Compound, Space group, Theory, Mean plasma frequency [eV]
Ba3 O1, P63/mcm, "r²SCAN+rVV10, from the Fermi surface", 2.20
ZrNb2N2, R-3m, "r²SCAN, from the Fermi surface", 5.32